Simulation summary

Formula & Functional & Remark & Diffuson thermal conductivity (Allen-Feldman) at 300 K [W/mK] & Thermal diffusivity α at 300 K [mm²/s] \\
\hline
amorphous Si oxynitride with 52% N & r2SCAN+rVV10 & a learned potential made the glass; this method failed its lab check; its conductivities tend to be low & 1.18 & 0.610 \\
amorphous Ta78Si22 oxide & r2SCAN+rVV10 & a learned potential made the glass; this method failed its lab check; its conductivities tend to be low & 0.640 & 0.308 \\